{"compound": "PdAu4Ag3", "space_group": "I4/mmm", "method": "DFT-r2SCAN", "unit-cell volume [Å³]": 272.6, "number of atoms in the cell": 16}